{"compound": "In3Ga4Ge2", "space_group": "P-62m", "method": "r2SCAN", "interband ε2 (3 eV)": 10, "interband ε2 (5 eV)": 2.1}
{"compound": "TaP4", "space_group": "C2/c", "method": "r2SCAN", "interband ε2 (3 eV)": 12, "interband ε2 (5 eV)": 14}
{"compound": "CaAu2Sn2 intermetallic", "space_group": "#129", "method": "r2SCAN", "interband ε2 (3 eV)": 14, "interband ε2 (5 eV)": 5.7}
{"compound": "Au7Zn2Al intermetallic", "space_group": "#156", "method": "r2SCAN", "interband ε2 (0.5 eV)": 130, "interband ε2 (0.75 eV)": 64, "interband ε2 (1 eV)": 28, "interband ε2 (1.25 eV)": 16, "interband ε2 (1.5 eV)": 9.9, "interband ε2 (2 eV)": 4.9}
{"compound": "Ca2MgIr3Ga4", "space_group": "P-4m2", "method": "r2SCAN", "interband ε2 (0.5 eV)": 101, "interband ε2 (0.75 eV)": 65, "interband ε2 (1 eV)": 44, "interband ε2 (1.25 eV)": 31, "interband ε2 (1.5 eV)": 24, "interband ε2 (2 eV)": 16}
{"compound": "lanthanum zinc germanide La3Zn4Ge2", "space_group": "#12", "method": "r2SCAN", "interband ε2 (0.5 eV)": 31, "interband ε2 (0.75 eV)": 36, "interband ε2 (1 eV)": 28, "interband ε2 (1.25 eV)": 23, "interband ε2 (1.5 eV)": 21, "interband ε2 (2 eV)": 19}
{"compound": "ZrAu4 intermetallic", "space_group": "#87", "method": "r2SCAN", "interband ε2 (0.5 eV)": 27, "interband ε2 (0.75 eV)": 23, "interband ε2 (1 eV)": 22, "interband ε2 (1.25 eV)": 35, "interband ε2 (1.5 eV)": 37, "interband ε2 (2 eV)": 22}
{"compound": "orthorhombic cobalt monophosphide", "method": "r2SCAN", "interband ε2 (3 eV)": 11, "interband ε2 (5 eV)": 14}
{"compound": "La2Au4Ge3Bi", "space_group": "#115", "method": "r2SCAN", "interband ε2 (3 eV)": 14, "interband ε2 (5 eV)": 7.5}
{"compound": "Pt5Cu intermetallic", "space_group": "#65", "method": "r2SCAN", "interband ε2 (0.5 eV)": 153, "interband ε2 (0.75 eV)": 108, "interband ε2 (1 eV)": 81, "interband ε2 (1.25 eV)": 52, "interband ε2 (1.5 eV)": 35, "interband ε2 (2 eV)": 22}
{"compound": "Zr2WIn intermetallic", "space_group": "#123", "method": "r2SCAN", "interband ε2 (0.5 eV)": 19, "interband ε2 (0.75 eV)": 35, "interband ε2 (1 eV)": 22, "interband ε2 (1.25 eV)": 20, "interband ε2 (1.5 eV)": 20, "interband ε2 (2 eV)": 22}
{"compound": "Ti4TaCo intermetallic", "space_group": "#65", "method": "r2SCAN", "interband ε2 (0.5 eV)": 83, "interband ε2 (0.75 eV)": 51, "interband ε2 (1 eV)": 35, "interband ε2 (1.25 eV)": 27, "interband ε2 (1.5 eV)": 26, "interband ε2 (2 eV)": 24}
{"compound": "Ba2PdAg", "space_group": "Fm-3m", "method": "r2SCAN", "interband ε2 (3 eV)": 10, "interband ε2 (5 eV)": 4.8}
{"compound": "CuInGa intermetallic", "space_group": "#47", "method": "r2SCAN", "interband ε2 (0.5 eV)": 71, "interband ε2 (0.75 eV)": 35, "interband ε2 (1 eV)": 29, "interband ε2 (1.25 eV)": 37, "interband ε2 (1.5 eV)": 44, "interband ε2 (2 eV)": 40}
{"compound": "LaTiIr2Zn intermetallic", "space_group": "#119", "method": "r2SCAN", "interband ε2 (3 eV)": 17, "interband ε2 (5 eV)": 8.6}
{"compound": "radium magnesium germanide RaMgGe", "space_group": "#129", "method": "r2SCAN", "interband ε2 (0.5 eV)": 5.3, "interband ε2 (0.75 eV)": 4.4, "interband ε2 (1 eV)": 4.7, "interband ε2 (1.25 eV)": 5.9, "interband ε2 (1.5 eV)": 8.4, "interband ε2 (2 eV)": 23}
{"compound": "CoGa3 intermetallic", "space_group": "#62", "method": "r2SCAN", "interband ε2 (0.5 eV)": 51, "interband ε2 (0.75 eV)": 39, "interband ε2 (1 eV)": 20, "interband ε2 (1.25 eV)": 17, "interband ε2 (1.5 eV)": 17, "interband ε2 (2 eV)": 22}
{"compound": "tantalum molybdenum boride TaMo2B4", "space_group": "#71", "method": "r2SCAN", "interband ε2 (0.5 eV)": 73, "interband ε2 (0.75 eV)": 70, "interband ε2 (1 eV)": 51, "interband ε2 (1.25 eV)": 46, "interband ε2 (1.5 eV)": 39, "interband ε2 (2 eV)": 21}
{"compound": "NbPd2Pt intermetallic", "space_group": "#139", "method": "r2SCAN", "interband ε2 (3 eV)": 39, "interband ε2 (5 eV)": 7.9}
{"compound": "La2ScAg3Sn4 intermetallic", "space_group": "#115", "method": "r2SCAN", "interband ε2 (3 eV)": 14, "interband ε2 (5 eV)": 7.3}
{"compound": "Ca3Cu2Sn3 intermetallic", "space_group": "#12", "method": "r2SCAN", "interband ε2 (0.5 eV)": 54, "interband ε2 (0.75 eV)": 50, "interband ε2 (1 eV)": 40, "interband ε2 (1.25 eV)": 23, "interband ε2 (1.5 eV)": 20, "interband ε2 (2 eV)": 13}
{"compound": "Sc3Ni6Ga2 intermetallic", "space_group": "#229", "method": "r2SCAN", "interband ε2 (3 eV)": 9.5, "interband ε2 (5 eV)": 6.2}
{"compound": "MgRh3C", "space_group": "Pm-3m", "method": "r2SCAN", "interband ε2 (0.5 eV)": 19, "interband ε2 (0.75 eV)": 16, "interband ε2 (1 eV)": 23, "interband ε2 (1.25 eV)": 25, "interband ε2 (1.5 eV)": 29, "interband ε2 (2 eV)": 33}
{"compound": "Mg2Ir3Al9 intermetallic", "space_group": "#63", "method": "r2SCAN", "interband ε2 (3 eV)": 14, "interband ε2 (5 eV)": 10}